Simulation summary

Task: estimate the PET-MAD-S 1.6 (machine-learned potential) result for Mo2As2P (Imm2).
Answer: cell volume (Z = 4) 339.0 Å³ and volume per atom 16.95 Å³

Q: What does MACE-MPA-0 (machine-learned potential) give for TiCu2Al (P4/mmm) (remark: doubtful: it relaxed to a cell whose proportions differ from the given one's by over 8%)?
A: The cell volume is 56.50 Å³ and the number of formula units Z is 1.

Q: What does r2SCAN meta-GGA give for TiFe6Si (P4/mmm)?
A: The cell volume is 95.28 Å³, the number of atoms in the cell is 8 and the volume per atom is 11.91 Å³.

Task: estimate the BLYP result for Cs2PdTe2 (C2/m).
Answer: cell volume (10 atoms) 431.6 Å³ and volume per atom 43.16 Å³

Q: What does DFT (PBEsol) give for Sr2ErPt4Si3 (P-4m2)?
A: The cell volume (Z = 1) is 195.3 Å³.

Task: estimate the MACE-MPA-0 (machine-learned potential) result for LiH (Fm-3m).
Answer: cell volume 63.87 Å³ and number of formula units Z 4

Task: estimate the r2SCAN meta-GGA result for Mg2NiPt (I4/mmm).
Answer: cell volume (8 atoms) 116.9 Å³

Q: What does r2SCAN meta-GGA give for Hf2Si (P6222)?
A: The cell volume is 335.0 Å³ and the number of formula units Z is 6.

Q: What does r2SCAN meta-GGA give for Ti4MnPt5 (Pmmm)?
A: The cell volume (10 atoms) is 152.5 Å³ and the volume per atom is 15.25 Å³.

Q: What does r2SCAN meta-GGA give for Zn6Ga10Ge9N26 (P3)?
A: The cell volume is 586.0 Å³ and the number of formula units Z is 1.

Task: estimate the DFT (PBE) result for Pb2ZrTiO6 (Fm-3m).
Answer: cell volume 541.0 Å³, number of atoms in the cell 40 and volume per atom 13.52 Å³

Q: What does r2SCAN meta-GGA give for Sc3As2 (P4/mbm)?
A: The cell volume is 198.0 Å³ and the number of formula units Z is 2.

Q: What does r2SCAN meta-GGA give for Ac4Se3STe2 (Cm)?
A: The cell volume is 710.2 Å³, the number of formula units Z is 2 and the volume per atom is 35.51 Å³.

Q: What does DFT (PBEsol) give for SrAuP (P213)?
A: The cell volume is 280.2 Å³ and the number of atoms in the cell is 12.

Task: estimate the r2SCAN meta-GGA result for MoRh3Zn2 (P4/mmm).
Answer: cell volume 82.26 Å³ and number of formula units Z 1

Task: estimate the MACE-MPA-0 (machine-learned potential) result for Fe3Co4Si (Cmmm).
Answer: cell volume 181.2 Å³ and number of formula units Z 2

Q: What does DFT-LDA give for calcite CaCO3 (R-3c)?
A: The cell volume (hexagonal axes, Z = 6) is 348.8 Å³.

Task: estimate the r2SCAN meta-GGA result for La2FeSn4 (Amm2).
Answer: cell volume 379.1 Å³, number of atoms in the cell 14 and volume per atom 27.08 Å³

Task: estimate the SCAN+rVV10 result for LaSeAt (R-3m).
Answer: cell volume (hexagonal axes) 697.8 Å³ and number of atoms in the cell 18

Q: What does rVV10 give for Sc2H2IBr3 (P3m1)?
A: The cell volume (Z = 1) is 166.0 Å³.

Task: estimate the r2SCAN meta-GGA result for BaLuGaTaN3 (Cmcm).
Answer: cell volume 479.4 Å³ and number of formula units Z 4

Q: What does r2SCAN meta-GGA give for cubic perovskite CsCaCl3 (Pm-3m)?
A: The cell volume (5 atoms) is 158.4 Å³.

Task: estimate the r2SCAN meta-GGA result for La2ScAlO6 (R-3).
Answer: cell volume (hexagonal axes, Z = 3) 361.8 Å³

Task: estimate the SevenNet-0 (machine-learned potential) result for Hf3Si (I4/mmm).
Answer: cell volume 157.8 Å³ and number of atoms in the cell 8